First-principles data

| compound | space group | method | remark | result | observed |
|---|---|---|---|---|---|
| LaSm2Co | Pnma, orthorhombic | r²SCAN | - | calculated density 7.38 g/cm3; total DOS at the Fermi energy 0.73 per eV per atom | - |
| MgHfO3 | R3c, rhombohedral | r²SCAN | - | calculated density 7.33 g/cm3; signed distance to the hull of all other phases (positive above) 32 meV atom⁻¹; cohesive energy E_c 6.76 eV per atom | - |
| amorphous SiLaON (36.3 at.% Si, 2.3 at.% La, 31.9 at.% O and 29.5 at.% N) | - | r2SCAN+rVV10 | a learned potential made the glass | mass density (ρ) 3.083 g/cm3; Young's modulus (Y) 153.696 GPa; average cation CN 4.132; average bond distance 1.764 angstrom; energy of formation -2.005 eV per atom | - |
| Co3Rh5 | P-4m2 | r²SCAN | - | calculated density 10.71 g/cm3; signed distance to the hull of all other phases (positive above) 235 meV atom⁻¹; cohesive energy E_c 4.96 eV per atom; total DOS at the Fermi energy 1.00 per eV per atom | - |
| anti-CdI2-type Ti2O | - | r²SCAN | - | calculated density 5.11 g/cm3; signed distance to the hull of all other phases (positive above) 6 meV atom⁻¹; cohesive energy E_c 6.05 eV per atom; total DOS at the Fermi energy 0.31 per eV per atom | density = 5 g/cm³ (hexagonal, X-ray density) |
| Pd2GeAs | Pmn21 | r²SCAN | - | calculated density 8.99 g/cm3; signed distance to the hull of all other phases (positive above) 75 meV atom⁻¹; cohesive energy E_c 4.09 eV per atom; total DOS at the Fermi energy 0.40 per eV per atom | - |
| C14H20AgF12N2O2 | P2/c | r2SCAN+D3(BJ) | - | calculated density 1.983 g/cm3; average nearest-neighbor distance 1.205 angstrom; lattice constant a 12.31 angstrom; unit-cell parameter b 6.579 angstrom; lattice constant c 14.01 angstrom; lattice angle β of the conventional cell 120.5 degrees | - |
| LaO2 | I41/amd, tetragonal | r²SCAN | - | calculated density 4.581 g/cm3; average nearest-neighbor distance 2.337 angstrom; lattice constant a 4.405 angstrom; lattice constant c 12.77 angstrom; closest interatomic contact involving lanthanum 2.337 angstrom | - |
| amorphous As14Si5Te81 | - | r2SCAN+rVV10 | a learned potential made the glass | mass density (ρ) 5.422 g/cm3; Young's modulus (Y) 18.449 GPa; mean coordination number 2.413; average bond distance 2.729 angstrom; energy of formation 0.109 eV per atom | - |
| BaCdAg2Zn | F222, orthorhombic | r²SCAN | - | calculated density 7.023 g/cm3; average nearest-neighbor distance 2.929 angstrom; lattice constant a 6.570 angstrom; unit-cell parameter b 6.573 angstrom; mean bond length between the Ag site and its 5 nearest neighbours 2.775 angstrom | - |
| Sc3InO6 | Ibca | r²SCAN | - | calculated density 4.70 g/cm3; cohesive energy E_c 6.48 eV per atom | - |
| β-HgS | F-43m | r²SCAN | - | calculated density 7.42 g/cm3; cohesive energy E_c 1.92 eV per atom; total DOS at the Fermi energy 0.004 per eV per atom | density = 7730 kg/m³ (β, 298 K), cohesive energy = 95 kcal/mol (four-coordinate structure) |